Simulation summary

Compound & Symmetry & Functional & Calculated energy gap [eV] \\
\hline
Ca2Pd2Sn & Immm & DFT (r2SCAN) & 0.00 \\
Ga$_{4}$InAg$_{3}$Ca$_{2}$ & P$\bar{4}$m2 & DFT (r2SCAN) & 0.00 \\
BeZn$_{3}$Te$_{4}$ & I$\bar{4}$2m & hybrid DFT (HSE06) & 2.79 \\
Sn$_{2}$InMg$_{2}$ & P4/mbm & DFT (r2SCAN) & 0.00 \\